{"formula": "Mn1 Rh3 Sc2", "sg": "P3̄m1", "xc": "mBEEF", "net moment per formula unit [μB]": 4.71}
{"formula": "Fe2WCSn", "sg": "P4/mmm", "xc": "WC", "remark": "another spin order may be lower", "net moment per formula unit [μB]": 3.53}
{"formula": "Ba1 Fe1 Lu1 O6 Sr1", "sg": "F4̄3m", "xc": "PBEsol+U", "remark": "another spin order may be lower", "net moment per formula unit [μB]": 3.0}
{"formula": "Al1 Fe1 La2 O6", "sg": "P4/mmm", "xc": "DFT-PBEsol", "remark": "doubtful; another spin order may be lower", "net moment per formula unit [μB]": 2.34}
{"formula": "Ga1 O6 Sm3", "sg": "Cmc2₁", "xc": "DFT-HSE06", "remark": "4f moments left out", "net moment per formula unit [μB]": 0.00}
{"formula": "K2Pb2O3", "sg": "R32", "xc": "DFT-HSE06", "net moment per formula unit [μB]": 0.00}
{"formula": "Mo2 O5", "sg": "Pmmn", "xc": "r2SCAN+U", "net moment per formula unit [μB]": 0.00}
{"formula": "B1 Fe1 W1", "sg": "Pnma", "xc": "DFT-r2SCAN", "net moment per formula unit [μB]": 0.00}
{"formula": "Cl6 Li1 Mn2", "sg": "C2/c", "xc": "r2SCAN+U", "net moment per formula unit [μB]": 9.0}
{"formula": "La1 Mg1 N3 Ni1", "sg": "I4mm", "xc": "DFT-r2SCAN", "remark": "the magnetic order is undecided", "net moment per formula unit [μB]": 1.00}
{"formula": "Nb2 Ti1 Zr1", "sg": "P4mm", "xc": "DFT-r2SCAN", "net moment per formula unit [μB]": 0.00}
{"formula": "Ho5Ir3", "sg": "P63/mcm", "xc": "DFT-r2SCAN", "remark": "4f moments left out", "net moment per formula unit [μB]": 0.00}
{"formula": "Bi1 Cr1 O3", "sg": "P4mm", "xc": "DFT (LDA)", "remark": "not the ground state", "net moment per formula unit [μB]": 2.96}
{"formula": "Cr1 O2 V1", "sg": "R3̄m", "xc": "DFT-PBEsol", "remark": "not the ground state", "net moment per formula unit [μB]": 2.98}
{"formula": "Fe3 Ga1 N1", "sg": "R3̄m", "xc": "DFT-r2SCAN", "net moment per formula unit [μB]": 0.00}
{"formula": "Co3 P2 Si1", "sg": "Cmc2₁", "xc": "DFT-PBE", "net moment per formula unit [μB]": 0.00}
{"formula": "CaCo2O4", "sg": "Pnma", "xc": "DFT-r2SCAN", "net moment per formula unit [μB]": 0.00}
{"formula": "Ba2SrReO6", "sg": "R-3", "xc": "DFT-r2SCAN", "net moment per formula unit [μB]": 1.0}
{"formula": "Cu1 Mn1 O6 Sb1", "sg": "C2/m", "xc": "DFT-r2SCAN", "net moment per formula unit [μB]": 0.00}
{"formula": "F5 La1 O1 Pa1", "sg": "Amm2", "xc": "DFT-r2SCAN", "net moment per formula unit [μB]": 1.00}
{"formula": "La2 Mg1 Si2", "sg": "P4/mbm", "xc": "DFT-PBEsol", "net moment per formula unit [μB]": 0.00}
{"formula": "CaCO3·H2O", "sg": "Cmcm", "xc": "r2SCAN+rVV10", "net moment per formula unit [μB]": 0.00}
{"formula": "wulfenite (PbMoO₄)", "xc": "r2SCAN+U", "net moment per formula unit [μB]": 0.00}
{"formula": "Ag2 As1 Bi1 Ca2", "sg": "P2₁/m", "xc": "DFT-r2SCAN", "net moment per formula unit [μB]": 0.00}
{"formula": "BaOsO3", "sg": "Pm-3m", "xc": "DFT-PBEsol", "net moment per formula unit [μB]": 0.73}
{"formula": "Na5 O5 Sb1", "sg": "C2", "xc": "DFT-r2SCAN", "net moment per formula unit [μB]": 0.00}
{"formula": "S1 Sc7 Se6", "sg": "R3̄", "xc": "DFT-r2SCAN", "net moment per formula unit [μB]": 0.00}
{"formula": "Li2 Sc1", "sg": "P6/mmm", "xc": "DFT-PBE", "net moment per formula unit [μB]": 0.6}
{"formula": "C8 Ni6 Ta7", "sg": "P6/m", "xc": "DFT-PBE", "net moment per formula unit [μB]": 0.00}
{"formula": "Co1 Cr1 Ho1 Si2", "sg": "P4/nmm", "xc": "DFT-r2SCAN", "remark": "4f moments left out", "net moment per formula unit [μB]": 0.00}
{"formula": "Bi4 Gd1 La3 Y4", "sg": "C2/m", "xc": "DFT-PBEsol", "remark": "another spin order may be lower", "net moment per formula unit [μB]": 7.33}
{"formula": "Co2 Pd3", "sg": "Cmmm", "xc": "DFT-PBEsol", "remark": "another spin order may be lower", "net moment per formula unit [μB]": 4.78}